DFT results

Within phonons alone in r2SCAN, at 300 K, Ce₂RuN₃ (space group Immm) is found to have a mean free path of electrons at 300 K in r2SCAN of 7.2 nm.
ScRhH3 (space group Cmcm) was studied in phonons alone in r2SCAN, at 300 K, where its mean free path of electrons at 300 K in r2SCAN equals 28.1 nm.
MgPt₅Si (space group P4/mmm) was studied in phonons alone in r2SCAN, at 300 K, where its mean free path of electrons at 300 K in r2SCAN equals 8.9 nm.
Within phonons alone in r2SCAN, at 300 K, SrRu₂P₂ (space group I4/mmm) is found to have a mean free path of electrons at 300 K in r2SCAN of 9.3 nm.
Mg₆IrGe₂H₆ (space group I4/mmm) was studied in phonons alone in r2SCAN, at 300 K, where its mean free path of electrons at 300 K in r2SCAN equals 9.7 nm.
Within phonons alone in r2SCAN, at 300 K, B2 LuAu (space group Pm-3m) is found to have a mean free path of electrons at 300 K in r2SCAN of 6.3 nm.
L12 YbAl₃ was studied in phonons alone in r2SCAN, at 300 K, where its mean free path of electrons at 300 K in r2SCAN equals 17.6 nm.
Within phonons alone in r2SCAN, at 300 K, HfTaRe₂ (space group Fm-3m) is found to have a mean free path of electrons at 300 K in r2SCAN of 16.2 nm.
Within phonons alone in r2SCAN, at 300 K, Ni3ZnInS2 (space group R-3m) is found to have a mean free path of electrons at 300 K in r2SCAN of 10.3 nm.
Sc2SnTe (space group P-6m2) was studied in phonons alone in r2SCAN, at 300 K, where its mean free path of electrons at 300 K in r2SCAN equals 12.9 nm.
YbRhIn₅ (space group P4/mmm) was studied in phonons alone in r2SCAN, at 300 K, where its mean free path of electrons at 300 K in r2SCAN equals 13.9 nm.